Simulation summary

compound & symmetry & functional & result \\
\hline
InHf$_{2}$N & R-3m, No. 166 & HSE03 & unit-cell volume (hexagonal axes, 12 atoms) 201.8 Å³ \\
Al$_{3}$InAs$_{2}$Sb$_{2}$ & R3m, No. 160 & HSE & unit-cell volume (hexagonal axes) 658.1 Å³; number of formula units Z 3; volume per atom 27.42 Å³ \\